[DFT (PBEsol)] SnCs2Br3I3 [#42]: unit cell volume = 1416 Å³, number of formula units Z = 4, volume per atom = 39.34 Å³
[r²SCAN0] CrCa16Cs15I16Br32 [#42]: unit cell volume = 12700 Å³, number of atoms in the cell = 320
[DFT (PBEsol)] fcc Ac: unit cell volume (4 atoms) = 169.0 Å³, volume per atom = 42.26 Å³
[r2SCAN meta-GGA] Al3CuRu2 [#65]: unit cell volume (12 atoms) = 157.3 Å³
[DFT (PBE)] Hg2Mg2S3Se [#160]: unit cell volume (hexagonal axes) = 620.2 Å³, number of formula units Z = 3
[r2SCAN meta-GGA] NbRuO4 [#109]: unit cell volume = 268.3 Å³, number of atoms in the cell = 24
[DFT (PBEsol)] MoWO6 [#123]: unit cell volume = 109.7 Å³, number of formula units Z = 1
[DFT (PBEsol)] Ni9Nb4Ti2 [#8]: unit cell volume = 387.3 Å³, number of atoms in the cell = 30
[PET-OMat-S (machine-learned potential)] Al2Ag5 [#2]: unit cell volume (Z = 1) = 119.5 Å³
[rVV10] Cd3Cs2Te4 [#72]: unit cell volume = 1408 Å³, number of atoms in the cell = 36
[DFT (PBE)] Ho2Mn3Si [Cmcm]: unit cell volume = 401.0 Å³, number of atoms in the cell = 24, volume per atom = 16.71 Å³
[DFT (PBEsol)] Sn2SSe [#14]: unit cell volume = 394.3 Å³, number of formula units Z = 4
[DFT (PBE)] RuZrPbSrO6 [#47]: unit cell volume = 134.5 Å³, number of atoms in the cell = 10
[MACE-MPA-0 (machine-learned potential)] CuLiS2 [#58]: unit cell volume = 136.3 Å³, number of formula units Z = 2
[r²SCAN+rVV10] C9H8Cl2O [#14]: unit cell volume = 880.0 Å³, number of formula units Z = 4
[r2SCAN meta-GGA] Sn4SbPTe4 [#12]: unit cell volume = 601.2 Å³, number of atoms in the cell = 20
[r²SCAN+rVV10] ordered In0.25Al0.75Bi [#215]: unit cell volume = 266.2 Å³, number of atoms in the cell = 8, volume per atom = 33.27 Å³
[MACE-MPA-0 (machine-learned potential)] Ni5Mn [#65]: unit cell volume = 135.1 Å³, number of atoms in the cell = 12
[r²SCAN+rVV10] InCs3P2 [#12]: unit cell volume (Z = 4) = 1064 Å³
[optB86b-vdW] Na2SO3 [P-3]: unit cell volume = 157.9 Å³, number of formula units Z = 2
[r²SCAN+rVV10] PaSc2Tl3S6 [#12]: unit cell volume = 596.4 Å³, number of formula units Z = 2
[HSE06 hybrid DFT] cubic SrZrO3 [Pm-3m]: unit cell volume = 70.80 Å³, number of formula units Z = 1
[DFT (PBE)] Al2GaInP4 [#160]: unit cell volume (hexagonal axes) = 532.0 Å³, number of formula units Z = 3
[r2SCAN meta-GGA] AuCuMgLa [#216]: unit cell volume = 348.8 Å³, number of atoms in the cell = 16
[r2SCAN meta-GGA] KB4CN3 [#194]: unit cell volume = 241.2 Å³, number of formula units Z = 2
[PET-OMat-S (machine-learned potential)] Pt14MoV [#44]: unit cell volume = 496.6 Å³, number of formula units Z = 2, volume per atom = 15.52 Å³
[DFT (PBEsol)] Ge2Bi2Te5 [#8]: unit cell volume (18 atoms) = 563.7 Å³, volume per atom = 31.31 Å³
[optB88-vdW] SnSbSe3 [#148]: unit cell volume (hexagonal axes, Z = 6) = 871.5 Å³, volume per atom = 29.05 Å³
[r2SCAN meta-GGA] Ir: unit cell volume (4 atoms) = 57.03 Å³
[DFT-LDA] WC2 [#166]: unit cell volume (hexagonal axes, 9 atoms) = 75.07 Å³
[r2SCAN meta-GGA] GaZr4P [#124]: unit cell volume (Z = 2) = 232.2 Å³, volume per atom = 19.35 Å³
[MACE-MPA-0 (machine-learned potential)] NbTaCu2S6 [#26]: unit cell volume = 413.1 Å³, number of formula units Z = 2